Calculated properties

compound	symmetry	case	theory	remark	result
Sc$_5$C	R$\bar{3}$m, no. 166	-	r²SCAN	the magnetic order is undecided	largest atomic moment 0.66 μB; magnetisation 0.21 T; size of the spin polarisation at Fermi level 6 %; lead of parallel spins over the best other order 2 meV per magnetic atom
B3ON2F	Pnma	-	r²SCAN+rVV10	-	bulk modulus 52 GPa
(100) Na$_2$CuV$_2$O$_4$F$_6$·2H$_2$O surface	P2$_1$/c, no. 14	F-terminated, with Na beneath, from the bulk band edges	HSE	-	surface electron affinity 4.19 eV
Ta$_2$Se(001) deposited on GaSb(110)	-	-	r²SCAN+rVV10	this method failed a lab check: work of separation	work of separation 0.295 J/m²
Ni$_3$Sr	R$\bar{3}$m, no. 166	-	r²SCAN	-	lowest optical phonon at the zone centre (negative if imaginary) 64.43 cm⁻¹
Pt$_2$FeCo	I$\bar{4}$m2, no. 119	-	HSE	not the ground state	lowest optical phonon at the zone centre (negative if imaginary) 116.4 cm⁻¹
Sc3Pd2Ni	P4/mmm	-	GGA-PBEsol	-	volume 16.7 Å³ per atom
Sn$_2$GeS$_2$Se$_4$	-	2D slab	HISS	-	electron affinity 5.26 eV
(111) TlCs$_2$As$_7$ surface	P2$_1$2$_1$2$_1$, no. 19	-	r²SCAN+rVV10	perhaps lowered by a distortion	surface energy 0.29 J/m²
IrMo$_2$Si$_3$	P4/mmm, no. 123	under biaxial strain of +1% in the (110) plane	GGA-PBEsol	-	lowest optical phonon at the zone centre (negative if imaginary) 56.12 cm⁻¹
U$_2$PtS$_4$	Fdd2, no. 43	-	r²SCAN shifted to the HSE06 gap	-	refractive index at long wavelengths 3.47; electronic permittivity 12.1; refractive index at 589 nm 3.45; birefringence at long wavelengths 0.402; birefringence at 589 nm 0.545; onset of direct absorption at 1 per μm 1.49 eV
ZnHg$_2$MgTe$_4$	I$\bar{4}$, no. 82	-	r²SCAN+rVV10	-	density 6.38 g/cm³; energy above competing phases 13 meV/atom; cohesive energy 2.33 eV/atom